{"formula": "tetragonal AuMg8", "sg": "I4/mmm", "xc": "r2SCAN", "calculated band gap in the presence of spin-orbit coupling [eV]": 0.00}
{"formula": "monoclinic RhSnY4", "sg": "C2/c", "xc": "r2SCAN", "shortest Y–Rh distance [Å]": 2.83, "shortest Y–Sn distance [Å]": 3.20}
{"formula": "monoclinic Mo2N4Zr", "sg": "Cc", "xc": "HSE06", "calculated smallest direct gap [eV]": 1.57}
{"formula": "triclinic C13H9F2NO", "sg": "P-1", "xc": "r2SCAN+rVV10 shifted to the HSE06 gap", "threshold energy for direct absorption of 1 per micrometer [eV]": 4.17, "calculated energy difference ΔE (absorption onset minus band gap) [eV]": 0.08, "threshold energy for direct absorption of 10 per micrometer [eV]": 4.20, "direct optical absorption coefficient α at λ = 589 nm [per μm]": 0.00, "η_max of an ideal 0.5 μm thick solar cell (direct transitions only) [%]": 0.0}
{"formula": "K4B2O5", "sg": "C2/c", "xc": "r2SCAN", "convex hull distance ΔE_hull [meV per atom]": 0.0, "E_coh [eV per atom]": 4.97, "mass density [g/cc]": 2.56}
{"formula": "tetragonal Al3As2P", "sg": "I-4m2", "xc": "PBEsol", "lowest optical-branch frequency at the BZ center (negative for an imaginary mode) [cm^-1]": 89.37, "average high-frequency dielectric constant": 9.150, "direction-averaged n(0)": 3.025}
{"formula": "tetragonal Mn5TaV4", "sg": "P4/mmm", "xc": "r2SCAN", "Bader partial charge averaged over Ta sites [e]": 0.31, "Bader partial charge averaged over V sites [e]": 0.59, "Bader partial charge averaged over Mn sites [e]": -0.53}
{"formula": "tetragonal AgBiCu", "sg": "I4/mmm", "case": "+2.4% uniaxial strain along [100]", "xc": "PBEsol+D3(BJ)", "volume [A^3/atom]": 19}
{"formula": "orthorhombic AsNiV", "sg": "Pnma", "case": "+1% uniaxial strain along [100]", "xc": "PBEsol+DMFT", "max. long-lived d moment (PM state) [μ_B]": 0.319, "largest instantaneous d-shell magnetic moment [μ_B]": 1.951, "m*/m_band": 1.375}
{"formula": "orthorhombic ordered V3Ga0.5Al0.5", "sg": "Amm2", "xc": "r2SCAN", "shortest V–V bond length [Å]": 2.56, "shortest V–Al distance [Å]": 2.57, "shortest V–Ga distance [Å]": 2.58}
{"formula": "tetragonal BiCSc2Y", "sg": "P4/mmm", "xc": "r2SCAN", "Re(ε) at 633 nm": 1.6, "ε_2 at 633 nm": 8.8}
{"formula": "hexagonal InPd2Zn3", "sg": "P6/mmm", "xc": "r2SCAN", "absolute value of the nuclear quadrupole coupling constant of zinc [MHz]": 24.6, "highest nuclear quadrupole resonance frequency of zinc [MHz]": 7.38, "electric field gradient V_zz at In [×10²¹ V/m²]": 15.1, "(V_xx − V_yy)/V_zz at the In site": 0.00, "absolute value of the nuclear quadrupole coupling constant of indium [MHz]": 282, "highest nuclear quadrupole resonance frequency of indium [MHz]": 46.9}
{"formula": "orthorhombic AlNiY", "sg": "Pbcm", "xc": "r2SCAN", "CIELAB lightness L*": 78, "CIELAB a* (+ red, − green)": 1, "b*": 7, "CIELAB chroma C*": 7}
{"formula": "orthorhombic AlCa2InO5", "sg": "Cmc21", "xc": "r2SCAN", "elastic tensor component C44 [GPa]": 75.0, "elastic tensor component C55 [GPa]": 57.2, "elastic tensor component C66 [GPa]": 86.1}
{"formula": "Al(111)/cubic ZrO2(111) stack", "experiment": "Al on ZrO2: Schottky barrier for electrons 1.6 eV (film, internal photoemission)", "xc": "r2SCAN+rVV10 with HSE06 band edges", "remark": "this method failed a lab check: a barrier's change between two metals on one substrate", "φ_Bn [eV]": 0.943, "φ_Bp [eV]": 4.05}
{"formula": "tetragonal As4CdIn2Si", "sg": "I-42m", "xc": "r2SCAN+rVV10", "bulk modulus [GPa]": 65}